Calculated properties

DFT-HSE06 predicts that RaIr2O6 (P-31m, #162) has a theoretical minimum direct band gap of 1.56 eV.

r2SCAN+rVV10 gives amorphous Si0.7Ge0.16B0.14O1.93 (remark: a learned potential made the glass) a density of 2.442 g cm⁻³, a modulus of elasticity of 56.042 GPa, a mean cation coordination number of 3.854, a mean bond distance of 1.614 Å and a ΔE_f of -2.707 eV per atom.

DFT-r2SCAN gives delafossite copper tantalum nitride an elastic tensor component C11 of 390 GPa, an elastic tensor component C12 of 97.9 GPa, an elastic tensor component C13 of 129 GPa, an elastic tensor component C33 of 510 GPa, an elastic tensor component C44 of 16.8 GPa and an elastic tensor component C14 of 0.3 GPa.

HSE06 + spin-orbit coupling predicts that hole-type charge carriers in BaPt(SO4)2 (C2/m, #12) (remark: The holes are so heavy that they may hop rather than move in bands, which the calculation assumes) has a maximum S²σ/τ at 300 K of 10 ×10¹⁰ W/(m K² s), a maximum S²σ/τ at 600 K of 10 ×10¹⁰ W/(m K² s) and a maximum S²σ/τ at 900 K of 9.7 ×10¹⁰ W/(m K² s).